| crystal | symmetry | method | remark | result |
|---|---|---|---|---|
| barium indate | Ima2, No. 46 | MACE-MPA-0 (machine-learned potential) | - | unit cell volume (36 atoms) 640.5 Å³; volume per atom 17.79 Å³ |
| LiCu2PSe4 | I-42m, No. 121 | r2SCANh | - | unit cell volume (Z = 2) 339.3 Å³; volume per atom 21.21 Å³ |
| Mo3As2P | R32 | PET-OMAD-S (machine-learned potential) | - | unit cell volume (hexagonal axes, Z = 3) 273.5 Å³ |
| Hf2MnAu9 | P4/mmm, No. 123 | DFT-r2SCAN | - | unit cell volume 216.7 Å³; number of atoms in the cell 12 |
| Sn2Sb2Se5 | P-3m1 | r2SCAN+rVV10 | - | unit cell volume 243.2 Å³; number of atoms in the cell 9 |
| Ba2BiVN4 | P4mm, No. 99 | SevenNet-l3i5 (machine-learned potential) | - | unit cell volume (8 atoms) 146.0 Å³; volume per atom 18.25 Å³ |
| LaAu2Cu2 | I4/mmm, No. 139 | DFT-r2SCAN | - | unit cell volume 197.8 Å³; number of formula units Z 2 |
| C5H5NO3 | P-1, No. 2 | rVV10 | - | unit cell volume 259.1 Å³; number of formula units Z 2 |
| ReSSe | P-6m2, No. 187 | optB88-vdW | - | unit cell volume 117.3 Å³; number of atoms in the cell 6 |
| Zn3Se2Te | I-4m2 | PET-MAD-S 1.6 (machine-learned potential) | - | unit cell volume (12 atoms) 295.1 Å³ |
| B4N3P | P-6m2, No. 187 | SevenNet-l3i5+D3(BJ) (machine-learned potential) | doubtful: it relaxed to a cell whose proportions differ from the given one's by over 8% | unit cell volume (Z = 1) 74.38 Å³ |
| BaSnNb2O8 | C2/m, No. 12 | MACE-MPA-0 (machine-learned potential) | - | unit cell volume 434.8 Å³; number of atoms in the cell 24; volume per atom 18.12 Å³ |